First-principles data

DFT (r2SCAN) predicts that YB7O12 (P-3) (remark: without LO-TO splitting) has a maximum zone-center phonon frequency (no LO-TO splitting) of 1583 cm^-1.

PBE+D3(BJ) gives a 2D sheet of 1T-HfSe2 (P-3m1) (3-layer slab) a cleaving energy of 0.45 J/m2.

VASP (PBEsol) predicts that Nb-doped MoS2 (10^19.4 cm⁻³) grown at 1100 °C with an anion share of 0.9 has a log₁₀ of the valence-band hole concentration in cm⁻³ of 18.90, an acceptor level above the valence band maximum of 0.0980 eV, a log10 of the solubility limit in cm⁻³ of 21.00 and a chemical-potential supersaturation of -1.02 eV.

r2SCAN+rVV10 gives CdSO4·H2O (P21/c) a calculated band gap Eg of 4.44 eV.

WC gives half-Heusler LiZnP a lowest zone-centre optic mode frequency (negative when imaginary) of 233.6 cm^-1.

DFT (r2SCAN) predicts that YAsS (P21/m) has a ΔEf of -1.79 eV per atom.

r2SCAN+U gives CoPt3O6 (Cmmm) a largest atom-resolved magnetic moment of 2.66 μ_B, a saturation magnetic polarisation Js of 0.00 T and an energy by which FM order is favored over the best competing order of -3.6 meV per magnetic atom.

r2SCAN+rVV10 predicts that TeI6 (P-1) has a ΔEf of 0.01 eV per atom.

DFT (r2SCAN) gives ErMgIn (P-62m) (remark: 4f moments left out) a net spin moment of 0.00 Bohr magnetons per atom.

DFT (r2SCAN) gives half-Heusler FeTiTe a G of 83 GPa and a Young's modulus E of 212 GPa.

r2SCAN+rVV10 gives Li4LaAsI4 (I4/mmm) a me* of 0.25 m₀.

PET-OMAD-S (machine-learned potential) predicts that LuNbO4 (I41/amd) has a lowest zone-centre optic mode frequency (negative when imaginary) of -68.04 cm^-1.

r2SCAN+rVV10 gives Pd2HgTe (Fm-3m) a net spin moment of 0.00 Bohr magnetons per atom.

DFT (r2SCAN) predicts that ScAlO3 (R3m) has a static dielectric constant of 13.9.

r2SCAN+rVV10 gives Ba2NH (R-3m) (+1% biaxial strain in the (0001) plane, other dimensions held) a calculated min. direct gap of 1.543 eV.

MEAM (force field) gives rock-salt NbC ((111) biaxial strain, ε = -0.8%) (remark: without LO-TO splitting) a maximum zone-center phonon frequency (no LO-TO splitting) of 536 cm^-1. In experiments on unstrained NbC (Fm-3m), the zone-centre TO phonon is 17 THz (zone-centre optical mode, TO and LO not distinguished).